First-principles data

r2SCAN+U predicts that V3Na5Cl12 (space group P-62m, hexagonal) has a spin polarization of the current of 100 %. r2SCAN+rVV10 gives PaHIBr (space group R3m) a spin polarization of the current of 100 %. r2SCAN+rVV10 gives CeAu2Cl6 (space group C2/c) a spin polarization of the current of -24 %. DFT (r2SCAN) gives Ag3Cs4F10 (space group I4/mmm, tetragonal) a spin polarization of the current of -28 %. DFT (r2SCAN) predicts that Ti2RhSr3O9 (space group P4/mmm, tetragonal) has a spin polarization of the current of -58 %. r2SCAN+rVV10 gives VU3Rb3S8 (space group R-3m, rhombohedral) a spin polarization of the current of 100 %. DFT (r2SCAN) predicts that AmOCl (space group P4/nmm) has a spin polarization of the current of 100 %. r2SCAN+rVV10 gives U3PaRb3S8 (space group R-3m, rhombohedral) a spin polarization of the current of 100 %.